Simulation summary

compound & space group & theory & result \\
\hline
AuTaS2 & P-6m2 & DFT (r2SCAN) & electrons per atom (filled shells, Au 5d) 9.6; band centre from the Fermi level (filled shells, Au 5d) -4.26 eV; electrons per atom (filled shells, Ta 5d) 4.1; band centre from the Fermi level (filled shells, Ta 5d) -3.56 eV; electrons per atom (filled shells, S 3p) 4.5; band centre from the Fermi level (filled shells, S 3p) -4.90 eV \\
Zr2AgC & Cmcm & DFT (r2SCAN) & electrons per atom (filled shells, Zr 4d) 2.9; band centre from the Fermi level (filled shells, Zr 4d) -2.33 eV; electrons per atom (filled shells, Ag 4d) 9.7; band centre from the Fermi level (filled shells, Ag 4d) -5.01 eV; electrons per atom (filled shells, C 2p) 3.3; band centre from the Fermi level (filled shells, C 2p) -3.09 eV \\
monoclinic SrMnTi(PO$_4$)$_3$ & Cc, #9 & r²SCAN+U & electrons per atom (filled shells, Mn 3d) 4.8; band centre from the valence band top (filled shells, Mn 3d) -3.80 eV; electrons per atom (filled shells, Ti 3d) 1.9; band centre from the valence band top (filled shells, Ti 3d) -5.03 eV; electrons per atom (filled shells, P 3p) 1.0; band centre from the valence band top (filled shells, P 3p) -6.07 eV \\
Ba2Pt3AgIn4 & P-4m2 & DFT (r2SCAN) & electrons per atom (filled shells, In 5s) 1.4; band centre from the Fermi level (filled shells, In 5s) -5.57 eV; electrons per atom (filled shells, In 5p) 2.2; band centre from the Fermi level (filled shells, In 5p) -2.77 eV \\
La3AgIn3 & C2/m & DFT (r2SCAN) & electrons per atom (filled shells, La 5d) 2.0; band centre from the Fermi level (filled shells, La 5d) -1.53 eV; electrons per atom (filled shells, La 4f) 0.1; band centre from the Fermi level (filled shells, La 4f) -0.92 eV; electrons per atom (filled shells, Ag 4d) 9.7; band centre from the Fermi level (filled shells, Ag 4d) -4.84 eV \\
tetragonal CaIn$_4$Ga$_2$ & P4/nbm, #125 & DFT (r2SCAN) & electrons per atom (filled shells, Ga 4p) 2.5; band centre from the Fermi level (filled shells, Ga 4p) -3.24 eV \\
monoclinic MgZr$_2$Pd$_2$Zn$_2$ & C2/m, #12 & DFT (r2SCAN) & electrons per atom (filled shells, Zr 4d) 3.3; band centre from the Fermi level (filled shells, Zr 4d) -1.99 eV; electrons per atom (filled shells, Pd 4d) 9.3; band centre from the Fermi level (filled shells, Pd 4d) -3.75 eV; electrons per atom (filled shells, Zn 3d) 9.9; band centre from the Fermi level (filled shells, Zn 3d) -7.39 eV \\
Zr3PdAl3Ge2 & P-62m & DFT (r2SCAN) & electrons per atom (filled shells, Ge 4s) 1.2; band centre from the Fermi level (filled shells, Ge 4s) -9.74 eV; electrons per atom (filled shells, Ge 4p) 3.0; band centre from the Fermi level (filled shells, Ge 4p) -3.73 eV \\
tetragonal Hf$_3$Te & I$\bar{4}$, #82 & DFT (r2SCAN) & electrons per atom (filled shells, Hf 5d) 3.2; band centre from the Fermi level (filled shells, Hf 5d) -1.88 eV; electrons per atom (filled shells, Te 5s) 1.5; band centre from the Fermi level (filled shells, Te 5s) -13.54 eV; electrons per atom (filled shells, Te 5p) 4.0; band centre from the Fermi level (filled shells, Te 5p) -5.55 eV \\
BaEuCu2Sb2 & P-3m1 & r²SCAN+rVV10 & electrons per atom (filled shells, Ba 5p) 6.0; band centre from the Fermi level (filled shells, Ba 5p) -14.20 eV; electrons per atom (filled shells, Eu 5d) 1.7; electrons per atom (filled shells, Eu 4f) 6.9; band centre from the Fermi level (filled shells, Eu 4f) -0.33 eV; electrons per atom (filled shells, Cu 3d) 9.8 \\
cubic CsAg$_3$Ca$_4$Br$_{12}$ & Im$\bar{3}$, #204 & r²SCAN+rVV10 & electrons per atom (filled shells, Cs 5p) 6.0; band centre from the valence band top (filled shells, Cs 5p) -7.30 eV; electrons per atom (filled shells, Ag 4d) 9.9; band centre from the valence band top (filled shells, Ag 4d) -2.10 eV; electrons per atom (filled shells, Br 4p) 5.7; band centre from the valence band top (filled shells, Br 4p) -2.22 eV \\
tetragonal Ca$_2$Ir$_4$Ge$_3$Sb & P$\bar{4}$m2, #115 & DFT (r2SCAN) & electrons per atom (filled shells, Sb 5s) 1.5; band centre from the Fermi level (filled shells, Sb 5s) -10.69 eV; electrons per atom (filled shells, Sb 5p) 3.3; band centre from the Fermi level (filled shells, Sb 5p) -4.67 eV \\
tetragonal La$_2$Pd$_5$Ga & I4mm, #107 & DFT (r2SCAN) & electrons per atom (filled shells, La 5d) 1.9; band centre from the Fermi level (filled shells, La 5d) -3.07 eV; electrons per atom (filled shells, La 4f) 0.2; band centre from the Fermi level (filled shells, La 4f) -2.62 eV; electrons per atom (filled shells, Pd 4d) 9.3; band centre from the Fermi level (filled shells, Pd 4d) -3.30 eV \\
monoclinic LaYCo$_2$Ge$_2$C & Cm, #8 & DFT (r2SCAN) & electrons per atom (filled shells, Ge 4s) 1.4; band centre from the Fermi level (filled shells, Ge 4s) -8.96 eV; electrons per atom (filled shells, Ge 4p) 3.0; band centre from the Fermi level (filled shells, Ge 4p) -3.00 eV; electrons per atom (filled shells, C 2p) 3.2; band centre from the Fermi level (filled shells, C 2p) -4.06 eV \\
orthorhombic CuPdSbS$_3$ & P2$_1$2$_1$2$_1$, #19 & DFT (r2SCAN) & electrons per atom (filled shells, Cu 3d) 9.7; band centre from the valence band top (filled shells, Cu 3d) -2.01 eV; electrons per atom (filled shells, Pd 4d) 8.9; band centre from the valence band top (filled shells, Pd 4d) -3.06 eV; electrons per atom (filled shells, Sb 5s) 1.8; band centre from the valence band top (filled shells, Sb 5s) -8.75 eV \\
monoclinic LaFeWO$_6$ & Pc, #7 & r²SCAN+U & electrons per atom (filled shells, La 5d) 1.1; band centre from the valence band top (filled shells, La 5d) -3.01 eV; electrons per atom (filled shells, La 4f) 0.2; band centre from the valence band top (filled shells, La 4f) -1.95 eV; electrons per atom (filled shells, Fe 3d) 5.6; band centre from the valence band top (filled shells, Fe 3d) -5.57 eV \\